Simulation summary

Formula, Space group, System, Method, Remark, Result, measured
BaSe2, "C2/c, #15", substitutional I impurity at the Se site (I_Se), r²SCAN+rVV10 with HSE06 band edges, -, E(+/−) - E_VBM 0.73 eV; E_CBM - E(+/−) 0.90 eV, -
In6LaSr, "P4/mmm, #123", -, DFT (r2SCAN), -, shear modulus μ 26.6 GPa; elastic modulus 66.7 GPa; transverse contraction ratio 0.25; theoretical density 6.91 g/cm³; bulk modulus B 45.1 GPa; universal anisotropic index 0.11, -
ScGdH2Cl4, "P-6m2, #187", -, r²SCAN+rVV10, -, hull distance 33 meV atom⁻¹; energy of cohesion 4.26 eV/atom; theoretical density 3.90 g/cm³, -
C18H20N6O6, "P-1, #2", -, r²SCAN+rVV10, -, number of 2p electrons per carbon atom in filled states 2.8; occupied C 2p band center relative to the valence band maximum -4.99 eV; number of 1s electrons per hydrogen atom in filled states 0.6; occupied H 1s band center relative to the valence band maximum -6.13 eV; number of 2p electrons per oxygen atom in filled states 4.5; occupied O 2p band center relative to the valence band maximum -3.19 eV, -
PdY6Sb2, "P-62m, #189", -, r²SCAN+rVV10, -, bulk modulus 67 GPa, -
RhZrHf2, "P4/mmm, #123", -0.8% uniaxial strain along [110], DFT-PBEsol, -, lowest zone-center optical phonon frequency (negative if imaginary) 82.76 cm⁻¹, -
Al3BN2P2, "P-4m2, #115", -, optB88-vdW, -, average volume per atom 13.1 Å3/atom, -
SrPdAl9, P63/mmc, -, DFT (r2SCAN), -, interband contribution to ε_2 at 0.5 eV 63; interband contribution to ε_2 at 0.75 eV 74; interband contribution to ε_2 at 1 eV 62; interband contribution to ε_2 at 1.25 eV 56; interband contribution to ε_2 at 1.5 eV 43; interband contribution to ε_2 at 2 eV 33, -
LaSi/AlGaAs2(110), -, -, r²SCAN with HSE06 band edges, this method failed a lab check: a barrier's change between two contacts on one III–V crystal; this method failed a lab check: a barrier's change between two nitrides or other such compounds on Si or Ge, barrier height Φ_Bn 1.09 eV; barrier height Φ_Bp 0.654 eV, -
O3-NaCrO2, R-3m, -, r²SCAN+U, -, Curie–Weiss θ -118 K, Curie-Weiss temperature -290 K
CuTlCs2F6, "I4/mmm, #139", -, r²SCAN+U, -, hull distance 56 meV atom⁻¹; theoretical density 6.08 g/cm³; ΔH_f (incl. SOC) -2.349 eV/atom, -
InZnBa, "P-6m2, #187", -, DFT (r2SCAN), -, average volume per atom 31.3 Å3/atom, -